1. TiS2 (space group C2/m, #12): DFT (LDA) volume of the conventional unit cell 212.5 Å³, number of atoms in the cell 12